DFT results

formula; space group; theory; result
CuAuIn intermetallic; Imma; PET-OMat-S (machine-learned potential); "volume of the conventional unit cell 236.4 Å³; number of formula units Z 4"
NbNi₃Pt₄ intermetallic; I4/mmm; r²SCAN; "unit cell volume (Z = 2) 221.6 Å³; volume per atom 13.85 Å³"
hafnium titanium vanadium telluride (Hf₂TiVTe₂); P4mm; r2SCAN+D4; unit cell volume (Z = 1) 137.4 Å³
CrN; Pm-3n; r²SCAN; volume of the unit cell (12 atoms) 158.8 Å³
scandium selenide (ScSe₂); Pmmn; PET-OMAD-S (machine-learned potential); cell volume (6 atoms) 117.3 Å³
NbS₂Cl₂; C2/m; SevenNet-0+D3(BJ) (machine-learned potential); "volume of the conventional unit cell 398.7 Å³; number of atoms in the cell 20; volume per atom 19.94 Å³"
ZrPI; P3m1; MACE-MPA-0+D3(BJ) (machine-learned potential); "unit cell volume 84.01 Å³; number of atoms in the cell 3"
IrTe2; C2/m; GGA-PBE; "unit cell volume (Z = 6) 443.7 Å³; volume per atom 24.65 Å³"